Cs$_{2}$Mo$_{3}$O(PO$_{4}$)(P$_{2}$O$_{7}$)$_{2}$ [No. 11] | r2SCAN+U | nearest neighbours (P–O) 1.49 Å | nearest neighbours (Mo–O) 1.85 Å | nearest neighbours (Cs–O) 2.92 Å
MgSnTeO6 [P321], holes | HSE06 + SOC (remark: The holes are so heavy that they may hop rather than move in bands, which the calculation assumes) | Seebeck coefficient at 900 K (doping 1e+18 per cm³) 885 μV/K | Seebeck coefficient at 900 K (doping 1e+19 per cm³) 687 μV/K | Seebeck coefficient at 900 K (doping 1e+20 per cm³) 489 μV/K | Seebeck coefficient at 900 K (doping 1e+21 per cm³) 290 μV/K
Ba$_{2}$CuIrO$_{6}$ [No. 139] | DFT-HSE06 | theoretical least direct gap 1.88 eV
Sc$_{3}$Hf$_{5}$N$_{8}$ [No. 166], neutral hafnium antisite on the scandium site (Hf$_{Sc}$), pure-element reservoirs, 32-atom supercell | DFT-r2SCAN (remark: doubtful) | formation energy 0.92 eV
diamond cubic Si [Fd-3m], Pt on Si's site next to interstitial F | DFT-HSE06 | binding energy (positive if they attract) (Pt_Si(0) + F_i(+1) → Pt_Si–F_i(+1)) 0.82 eV | binding energy (positive if they attract) (Pt_Si(-1) + F_i(+1) → Pt_Si–F_i(0)) 0.98 eV | binding energy (positive if they attract) (Pt_Si(0) + F_i(-1) → Pt_Si–F_i(-1)) 1.00 eV
LuCoGa$_{5}$ [No. 123] | DFT-r2SCAN | bulk modulus 101 GPa
Ag(PF$_{6}$)$_{2}$ [No. 2] | r2SCAN+rVV10 | effective density of valence states at 300 K 6.7e+20 per cm³ | distance to the next valence band of its spin 0.51 eV | distance to the valence top of the other spin 0.14 eV
Au$_{9}$ZnIn$_{2}$ [No. 2] | DFT-r2SCAN | field gradient Vzz (Zn) 9.96 ×10²¹ V/m² | field gradient's asymmetry (Zn) 0.17 | quadrupole coupling size (Zn) 29.4 MHz | highest NQR line (Zn) 8.76 MHz | field gradient Vzz (In) 10.9 ×10²¹ V/m² | field gradient's asymmetry (In) 0.23
Ag2Pb2S3 [C2/m] | DFT-PBEsol | elastic Debye temperature 170.5 K
RbK2VF5 [Immm] | r2SCAN+U | energy above hull 6 meV/atom | density 3.31 g/cm³
Y2Te3 [C2/c] | r2SCAN+rVV10 | formation energy -1.65 eV per atom
yttrium pentaphosphide (YP$_{5}$) [No. 11], ε_[010] = -1.6%, uniaxial | DFT-HSE06 | theoretical smallest direct gap 1.365 eV | energy relative to the unstrained cell 2.697 meV/atom | uniaxial stress, positive in tension -2.664 GPa
Cd2GeTe4 [I-4] | HSE06+D3 | magnetic moment 0.00 μB per atom
Rb$_{2}$KCrI$_{6}$ [No. 148] | r2SCAN+U+rVV10 | quadrupole coupling size (K) 1.07 MHz | highest NQR line (K) 0.535 MHz | field gradient Vzz (Cr) -0.061 ×10²¹ V/m² | field gradient's asymmetry (Cr) 0.00 | quadrupole coupling size (Cr) 0.223 MHz | highest NQR line (Cr) 0.111 MHz
Tm$_{3}$Pd$_{4}$Ge$_{4}$ [No. 71] | DFT-r2SCAN | elastic constant (C44) 60.8 GPa | elastic constant (C55) 58.1 GPa | elastic constant (C66) 74.1 GPa
Mn$_{5}$SiO$_{12}$ [No. 65] | r2SCAN+U | largest atomic moment 2.54 μB | magnetisation 0.22 T | lead of parallel spins over the best other order -28 meV per magnetic atom
Sr$_{6}$BiFe(BO$_{3}$)$_{6}$ [No. 148] | DFT-HSE06 | sizes of the largest moments within atomic spheres (Fe) 4.10 μB
Sn4SSeTe2 [#65], constrained to the Ge4SSeTe2 lattice | vdW-DF-cx | theoretical band gap 0.00 eV
DyMgAl [P-62m] | time-dependent r2SCAN | main peak of electron energy loss by TDDFT 13.2 eV
Hf$_{3}$PtAu$_{2}$Zn$_{3}$ [No. 189] | DFT-r2SCAN | nearest neighbours (Pt–Zn) 2.60 Å | nearest neighbours (Au–Zn) 2.66 Å | nearest neighbours (Hf–Pt) 2.78 Å
CrNb$_{4}$S$_{8}$ [No. 194] | DFT-r2SCAN | shear modulus 66.2 GPa | Young's modulus 157 GPa | Poisson ratio 0.19 | density 4.83 g/cm³ | hydrostatic bulk modulus 80.0 GPa | universal anisotropy index 0.27
RhPtP [No. 54] | DFT-r2SCAN | mean Bader basin volume (Rh) 15.1 Å³ | mean Bader basin volume (Pt) 17.4 Å³ | mean Bader basin volume (P) 11.5 Å³
YScCSe [No. 164] | DFT-r2SCAN | field gradient Vzz (Se) 5.34 ×10²¹ V/m² | field gradient's asymmetry (Se) 0.00
Cs$_{2}$CaS$_{2}$O$_{8}$ [No. 166] | DFT-r2SCAN | density 3.944 g/cm³ | mean distance to the nearest neighbour 1.764 Å | lattice constant a 5.561 Å | mean distance from the Ca site to its 6 nearest neighbours 2.508 Å